DFT results

When Zr11VO24 [Pmm2] is calculated with r2SCAN+U, the upper limit of the energy barrier to polarisation reversal is 57.9 meV/atom.